With r2SCAN meta-GGA, we obtain for Ta5VSb2 [No. 115] an elastic constant (C11) of 374 GPa, an elastic constant (C12) of 108 GPa, an elastic constant (C13) of 103 GPa, an elastic constant (C33) of 389 GPa, an elastic constant (C44) of 70.9 GPa and an elastic constant (C66) of 60.1 GPa. Calculations on the neutral Li vacancy (next to 4 Li, 4 N and 2 V) in Li7VN4 [No. 137] (supercell size: 48 atoms, reference: pure elements) with HSE06 hybrid DFT (remark: doubtful: it includes the strain energy of another functional's geometry) yield a formation energy of 2.92 eV. Calculations on CsHgBiF6 [No. 149] with r2SCAN+SOC (remark: doubtful) yield a hole mass (harmonic mean over directions) of 5.463 m_e. Calculations on Sn3Ge3Se2Te4 [No. 8] (under 3 GPa pressure) with r2SCAN+rVV10 yield a volume of 26.3 Å³/atom. Calculations on Y5In3 [I4/mcm] with r2SCAN meta-GGA yield a plasma frequency of 2.07 eV, a rms Fermi velocity of 2.94 ×10⁵ m/s, a resistivity times mean free path of 39.1 ×10⁻¹⁶ Ω m², a lowest plasma frequency of 1.41 eV, a highest plasma frequency of 2.97 eV and a resistivity times mean free path along best axis of 21.9 ×10⁻¹⁶ Ω m². Calculations on SrInGaSnO6 [No. 146] with DFT (PBEsol) (remark: doubtful) yield a hole mass (harmonic mean over directions) of 3.190 m_e. Calculations on Sc4Ni2RuIn [No. 166] with r2SCAN meta-GGA yield a wavelength (dip in reflectance) of 670 nm and a reflectance (dip in reflectance) of 37 %. With r2SCAN+rVV10, we obtain for a (100)-oriented surface of Na3GeTe3 [No. 14] (terminated by Na over Te) an outer atoms move out from slab middle (Na) of -0.60 Å. With r2SCAN with HSE06 band edges, we obtain for Ce substituting for In in ordered In1.5Ga0.5O3 [No. 148] (remark: further charges may be stable) a unpaired electrons (charge +1) of 0.00 and a unpaired electrons (charge 0) of 1. With r2SCAN+rVV10, we obtain for UO2Br [No. 63] an electron mass (along a) of 10 m_e and an electron mass (along c) of 37 m_e. Calculations on CsVBr6 [No. 12] with DFT (PBEsol) yield a volume of 33.6 Å³/atom. Calculations on TaAs [No. 109] with r2SCAN meta-GGA yield a lowest optical phonon at the zone centre (negative if imaginary) of 124.2 cm⁻¹. With HSE06 hybrid DFT, we obtain for RbCmTe4 [No. 125] a computed band gap of 0.81 eV. Calculations on Rb2TeI6 [No. 225] with HSEsol yield a lattice constant a of 11.534 Å. Calculations on Ba2Y2Ni4Ir3 [C2/m] with r2SCAN meta-GGA yield a computed band gap of 0.00 eV. Calculations on Ag2BeSiS4 [No. 82] (calculated at 300 K) with r2SCAN meta-GGA yield a frequency below which heat is carried (50%) of 41 cm-1 and a frequency below which heat is carried (90%) of 227 cm-1. Calculations on C4H12F2CuN20 [No. 104] with DFT-LDA yield a net magnetic moment of 0.03 μB/atom. Calculations on ZrPtAl [No. 189] with PBEsol with spin–orbit coupling yield a resistivity rise at 300 K of 0.35 % per K, a resistivity at 77 K of 18 μΩ cm, a resistivity of 8nm wire along best of three axes at 300 K of 52 μΩ cm, a current weighted mean free path at 300 K of 2.4 nm, a Drude lifetime at 300 K of 6.5 fs and an electronic thermal conductivity by Wiedemann Franz at 300 K of 7.9 W/(m K). Calculations on C2H6ClNO4S2 [P21/c] with r2SCAN+rVV10 yield an energy above hull of 374 meV/atom, a cohesive energy of 3.80 eV/atom and a density of 1.94 g/cm³. With HSE06 hybrid DFT, we obtain for BaHgGa2Al [No. 119] a density of states within about 0.2 eV of the Fermi level of 0.252 states/eV per atom, a shear modulus (Hill average) of 36.69 GPa, a Young's modulus (Hill average) of 88.76 GPa, an elastic constant C11 of 92.05 GPa, an elastic constant C12 of 20.43 GPa and an elastic constant C13 of 34.51 GPa. With PET-OMat-S+D3(BJ) (machine-learned potential), we obtain for K3Cu3P2 [No. 166] (under 2 GPa pressure) (remark: without LO-TO splitting) a highest zone-center phonon frequency of 393 cm-1. Calculations on YPd5Ga2 [No. 139] with r2SCAN meta-GGA yield a states at the Fermi level of 0.24 per eV per atom. Calculations on HfFe4Rh [No. 216] with r2SCAN meta-GGA yield a computed band gap of 0.00 eV. With r2SCAN+rVV10, we obtain for RbHgScTe3 [No. 63] a quadrupole coupling size (Sc) of 13.6 MHz and a highest NQR line (Sc) of 2.91 MHz.